Simulation summary

When LaCe2Ge (space group P21/m) is calculated with DFT-r2SCAN, the per-atom electron population of the occupied La(5d) states is 2.0, the occupied La 5d band center relative to the Fermi level is -1.43 eV, the per-atom electron population of the occupied La(4f) states is 0.1, the occupied La 4f band center relative to the Fermi level is -1.21 eV, the per-atom electron population of the occupied Ce(5d) states is 2.5 and the occupied Ce 5d band center relative to the Fermi level is -1.35 eV.
We ran r2SCAN+rVV10 on Cs2Pd3S4 (space group Fmmm) (at 600 K) and found that its ω at 50% κ_ph accumulation is 63 cm-1 and its ω at 90% κ_ph accumulation is 140 cm-1.
When CaGa4 (space group C2/m) is calculated with DFT-r2SCAN, the σ_abs/V for a small spherical nanoparticle in water at λ = 400–700 nm is 8.8 μm²/μm³ and the σ_abs/V for a small spherical nanoparticle in water at λ = 700–1350 nm is 3.6 μm²/μm³.
When Sr2DyBiO6 (space group R-3) is calculated with DFT-r2SCAN (remark: 4f levels left out), the hull distance is 16 meV atom⁻¹, the D_calc is 7.14 g/cc and the formation energy with SOC is -2.623 eV/atom.